First-principles data

Crystal	Space group	Functional	Remark	Result
Ti$_2$MnFe	Pm$\bar{3}$m, no. 221	HISS	another spin order may be lower	magnetic moment per formula unit 0.70 μB
RbCuAuCl$_6$	P1, no. 1	r²SCAN+U+rVV10	-	total magnetization per formula unit 1.00 Bohr magnetons